First-principles data

Sc₂AuIn (space group P4/mmm)
functional: r²SCAN
remark: metallic, and in good metals electrons carry most of the heat
bulk-to-shear modulus ratio: 2.34
vl: 4.18 km/s
transverse sound velocity: 2.18 km/s
average sound velocity: 2.44 km/s
ΘD: 263 K
theoretical minimum κL: 0.63 W/m·K

ordered Cs₁.₅K₀.₅LiP (space group Pm), under +1.12% shear between [001] and [010]
functional: GGA-PBEsol
E_strained − E_unstrained: 0.108 meV/atom
τ: 0.096 GPa

PdPt₂As (space group Cmcm)
functional: r²SCAN
shortest Pd–As distance: 2.42 angstrom
shortest Pt–As distance: 2.43 angstrom

Mg₂LaAg₂ (space group I4/mmm)
functional: GGA-PBEsol
calculated Eg: 0.0 eV

MnO2 (space group Pnnm), at 4.5 GPa
functional: HSE
remark: doubtful
min. optical phonon freq. at Γ (imag. as negative): 103.6 1/cm

Sr₂Rh₄Sn₃ (space group Cmce)
functional: r²SCAN
principal EFG component Vzz at the Sr site: -2.48 ×10²¹ V/m²
Sr quadrupolar asymmetry parameter ηQ: 0.91
magnitude of e²qQ/h at the Sr site: 18.3 MHz
maximum strontium nuclear quadrupole resonance (NQR) frequency: 2.83 MHz

Na₃Ca₃AlSb₄ (space group P6₃mc)
functional: r2SCAN+rVV10 and r2SCAN
average LO phonon energy: 23 meV

CuPt-ordered InGaAs2 (space group R3m)
functional: r2SCAN+rVV10
shortest Ga–As distance: 2.44 angstrom
shortest In–As distance: 2.58 angstrom

CaZr₂TeO₈ (space group Cmmm)
functional: MACE-MPA-0 (machine-learned potential)
formation energy: -2.7 eV atom⁻¹

Ga₂TiF₆ (space group C2/m)
functional: r2SCAN+U+rVV10
ΔE(VB1–VB2): 1.06 eV

AuScGeS3 (space group Cmcm)
functional: r²SCAN
B0: 57 GPa

Zr₄Cu₃As₈ (space group P4̄2m)
functional: r²SCAN
net magnetic moment μ: 0.0 μ_B/atom

Ba₃YIn₄ (space group P4/mmm)
functional: r²SCAN
net magnetic moment μ: 0.0 μ_B/atom

CaLaPd₂P₂ (space group P6₃/mmc)
functional: r²SCAN
magnitude of e²qQ/h at the La site: 6.18 MHz
maximum lanthanum nuclear quadrupole resonance (NQR) frequency: 1.32 MHz
principal EFG component Vzz at the P site: -3.81 ×10²¹ V/m²
P quadrupolar asymmetry parameter ηQ: 0.00

Ca₃Au₂Al₃ (space group Pnma)
functional: r²SCAN
occupation n_5d per Au atom: 9.6
barycentre of the filled part of the Au 5d band referenced to the Fermi energy: -5.43 eV
occupation n_3p per Al atom: 2.8
barycentre of the filled part of the Al 3p band referenced to the Fermi energy: -2.27 eV

MnPd₆Pt (space group Fm3̄m)
functional: r²SCAN
optical absorption per unit volume of a small spherical particle in water between 400 and 700 nm: 18 μm²/μm³
optical absorption per unit volume of a small spherical particle in water between 700 and 1350 nm: 3.1 μm²/μm³

BaAlGaO₄ (space group P1)
functional: HSE
remark: doubtful: the cell and its end members may not have kept one structure
mixing energy relative to BaAl₂O₄ and BaGa₂O₄ in the C2 structure: 4.596 meV/atom

NbCoRu2 (space group Amm2), 99Ru Mössbauer spectrum
functional: r²SCAN
site-averaged isomer shift δIS (rel. to Ru metal): 0.07 mm/s

SrCa₂Cu₂Ge₂ (space group R3̄m)
functional: r²SCAN
principal EFG component Vzz at the Sr site: -2.35 ×10²¹ V/m²
Sr quadrupolar asymmetry parameter ηQ: 0.00
magnitude of e²qQ/h at the Sr site: 17.3 MHz
maximum strontium nuclear quadrupole resonance (NQR) frequency: 2.88 MHz
principal EFG component Vzz at the Ca site: 2.50 ×10²¹ V/m²
Ca quadrupolar asymmetry parameter ηQ: 0.00

KCeP₄O₁₂ (space group P2₁/c)
functional: HSE
calculated min. direct gap: 4.81 eV

LaAgAl5 (space group P4/mmm)
functional: r²SCAN
La 5d projected DOS at the Fermi level (states/eV per La atom): 0.40
La 4f projected DOS at the Fermi level (states/eV per La atom): 0.14
Ag 4d projected DOS at the Fermi level (states/eV per Ag atom): 0.081
Al 3p projected DOS at the Fermi level (states/eV per Al atom): 0.25

AcInTe₂ (space group P2₁/m)
functional: r2SCAN+SOC
volume per atom: 34 Å3/atom

Ag3SH2 (space group Immm)
functional: r²SCAN
volume per atom: 14 Å3/atom

C₁₆H₁₂AgClN₂O₄S (space group P1̄)
functional: r2SCAN+rVV10 shifted to the HSE06 gap
refractive index for 589 nm light polarised at an angle of 31° to the b-axis: 1.75
index of refraction at 589 nm along a principal axis tilted 5° from a: 1.87
refractive index at 589 nm nearly normal to the ab plane: 2.03